When Pt₂Ni₂SiGe₃ [No. 6] is calculated with MACE-MPA-0 (machine-learned potential), the volume of the unit cell is 119.7 Å³ and the number of formula units Z is 1. We ran PET-OMat-S (machine-learned potential) on PdCoB [Fmmm] and found that its unit-cell volume is 251.2 Å³, its number of atoms in the cell is 24 and its volume per atom is 10.47 Å³. We ran r²SCAN on Ni2Au7Ga3 [P4/mmm] and found that its unit cell volume (12 atoms) is 185.5 Å³. When CaPdAu [Imma] is calculated with SevenNet-0 (machine-learned potential), the unit cell volume is 246.3 Å³ and the number of atoms in the cell is 12. When ScInAuAl [No. 47] is calculated with GGA-PBEsol, the unit cell volume (4 atoms) is 74.18 Å³. When Hg₂Mg₂STe₃ [No. 47] is calculated with MACE-MPA-0 (machine-learned potential), the cell volume V (8 atoms) is 214.6 Å³. When Cu3Al [Pmmn] is calculated with PET-OMat-S (machine-learned potential), the cell volume V is 98.83 Å³, the number of formula units Z is 2 and the volume per atom is 12.35 Å³. When Cs₂KAuF₆ [No. 225] is calculated with LDA, the unit cell volume is 729.2 Å³, the number of formula units Z is 4 and the volume per atom is 18.23 Å³. When Cr2TiSnO8 [Imm2] is calculated with r2SCAN+U, the unit cell volume is 249.4 Å³ and the number of atoms in the cell is 24. When RbKGaF5 [Pmmm] is calculated with r²SCAN, the unit cell volume (8 atoms) is 142.1 Å³. When Mg₃Cu₃Ga₈ [No. 71] is calculated with r²SCAN, the volume of the unit cell is 455.8 Å³, the number of atoms in the cell is 28 and the volume per atom is 16.28 Å³. When SeOBr₂ [No. 8] is calculated with r2SCAN+D4, the cell volume (8 atoms) is 262.2 Å³. We ran r²SCAN on Ag₂CdGeS₄ [No. 121] and found that its cell volume is 368.2 Å³ and its number of atoms in the cell is 16. When ZrHfS₄ [No. 115] is calculated with GGA-PBEsol, the unit cell volume is 119.2 Å³ and the number of atoms in the cell is 6. When C₁₂H₁₄MoO₃Si [No. 2] is calculated with r2SCAN+rVV10, the unit cell volume (Z = 2) is 647.9 Å³. We ran r2SCAN+U+rVV10 on NiMo2O7 [P-1] and found that its conventional cell volume is 541.2 Å³ and its number of formula units Z is 4. When Co₃Rh₅ [No. 187] is calculated with r²SCAN, the volume of the unit cell (8 atoms) is 103.2 Å³ and the volume per atom is 12.90 Å³. We ran r²SCAN on Fe₁₄CoGe [No. 65] and found that its cell volume is 377.3 Å³ and its number of atoms in the cell is 32. We ran GGA-PBEsol on Na₂Mo₂O₇ [No. 12] and found that its unit-cell volume is 343.9 Å³ and its number of atoms in the cell is 22. We ran PET-MAD-S 1.6 (machine-learned potential) on Zr₂Sc₄VTe₂ [No. 38] and found that its unit cell volume is 403.4 Å³ and its number of formula units Z is 2. We ran r²SCAN on Nb₂AgCu₃ [No. 156] and found that its volume of the unit cell (Z = 1) is 89.62 Å³. We ran PET-MAD-S 1.6+D3(BJ) (machine-learned potential) on C₆H₈B₂O₄ [No. 2] and found that its unit cell volume is 175.3 Å³, its number of atoms in the cell is 20 and its volume per atom is 8.764 Å³. We ran GGA-PBE on Pb2TiMnO6 [P4/mmm] and found that its unit-cell volume is 121.0 Å³ and its number of formula units Z is 1. We ran GGA-PBE on SrCu2GeS4 [Ama2] and found that its unit cell volume (Z = 4) is 681.6 Å³. When URhSb [No. 216] is calculated with r²SCAN, the volume of the conventional unit cell (Z = 4) is 283.3 Å³. We ran MACE-MPA-0 (machine-learned potential) on V₈Pd [No. 139] and found that its volume of the conventional unit cell is 242.9 Å³ and its number of formula units Z is 2. When CrTa₃S₆ [No. 182] is calculated with r2SCAN+rVV10, the unit cell volume is 345.8 Å³ and the number of atoms in the cell is 20. We ran LDA on dhcp Ag and found that its conventional cell volume is 64.03 Å³ and its number of atoms in the cell is 4. We ran HSE12s on ScIn₃C₃ [No. 194] and found that its volume of the conventional unit cell (Z = 2) is 213.4 Å³ and its volume per atom is 15.24 Å³. We ran rVV10 on YGaI₂Cl₂ [No. 2] and found that its unit-cell volume is 422.0 Å³ and its number of formula units Z is 2. When Lu₂TaNbO₈ [No. 71] is calculated with GGA-PBE, the unit cell volume is 312.6 Å³ and the number of formula units Z is 2. We ran GGA-PBEsol on Hg₃S₂Se [No. 186] and found that its volume of the conventional unit cell (Z = 2) is 319.2 Å³.